Computed values

| crystal | space group | system | experimental value | functional | remark | result |
|---|---|---|---|---|---|---|
| Zr5Hg | P4/mmm | - | - | r²SCAN | - | softest optical mode frequency at q = 0 (negative if unstable) 55.48 cm^-1 |
| ZrSn3S6Se2 | R-3m | - | - | GGA-PBEsol | - | softest optical mode frequency at q = 0 (negative if unstable) 13.77 cm^-1 |
| Ti4Zn | No. 139 | under biaxial strain of +2.4% in the (100) plane | - | HSE | - | softest optical mode frequency at q = 0 (negative if unstable) 141.9 cm^-1 |
| V2S3 | No. 167 | pressure: 6 GPa | - | r²SCAN | - | softest optical mode frequency at q = 0 (negative if unstable) 132.9 cm^-1 |
| Ba2MgRhO6 | Fm-3m | - | - | SevenNet-l3i5 (machine-learned potential) | not the ground state | softest optical mode frequency at q = 0 (negative if unstable) 110.5 cm^-1 |
| Sr2CdO3 | No. 44 | (001)-plane biaxial strain: +2.4%, cell clamped out of plane | - | r²SCAN | doubtful: the cells may differ in a second way, such as a distortion that only some of them made, so their differences needn't come from the stated change | softest optical mode frequency at q = 0 (negative if unstable) 71.00 cm^-1 |
| Hg3Sn2Se2Te3 | R3m | - | - | GGA-PBEsol | - | softest optical mode frequency at q = 0 (negative if unstable) 17.24 cm^-1 |
| 2H-SnS2 | No. 164 | under biaxial strain of +0.8% in the (10-10) plane | - | CHGNet 0.3.0+D3(BJ) (machine-learned potential) | - | softest optical mode frequency at q = 0 (negative if unstable) 145.8 cm^-1 |
| Au2InSnSb2 | No. 160 | - | - | HSE | - | softest optical mode frequency at q = 0 (negative if unstable) 34.51 cm^-1 |
| Cd2Zn3Se5 | Imm2 | - | - | GGA-PBEsol | - | softest optical mode frequency at q = 0 (negative if unstable) 39.22 cm^-1; lattice thermal conductivity (κ_xx + κ_yy + κ_zz)/3 at 300 K 6.147 W/(m K); mean κ_lat of the monoisotopic crystal at T = 300 K 6.260 W/(m K) |
| Pd2Si | No. 129 | - | - | PET-OMat-S (machine-learned potential) | - | softest optical mode frequency at q = 0 (negative if unstable) 72.85 cm^-1 |
| Lu2O3 | No. 60 | - | Lu2O3 (C, Ia-3): refractive index = 1.927 (at 589 nm); Lu2O3 (Ia-3): electronic permittivity = 4 | r²SCAN | - | softest optical mode frequency at q = 0 (negative if unstable) 74.79 cm^-1; average electronic part of the relative permittivity 4.113; mean long-wavelength refractive index 2.028 |
| Ba2CdCu | No. 160 | - | - | HISS | - | softest optical mode frequency at q = 0 (negative if unstable) 40.85 cm^-1 |
| SnGeSi6 | No. 6 | sheared by +0.75% between the [100] and [001] axes | - | GFN1-xTB (tight binding) | - | softest optical mode frequency at q = 0 (negative if unstable) 39.88 cm^-1 |
| BaAsO3 | R3m | - | - | HSE | - | softest optical mode frequency at q = 0 (negative if unstable) -139.7 cm^-1 |
| Sn3Si4C3 | No. 160 | under biaxial strain of +2% in the (0001) plane | - | PET-OMat-S (machine-learned potential) | - | softest optical mode frequency at q = 0 (negative if unstable) 59.58 cm^-1 |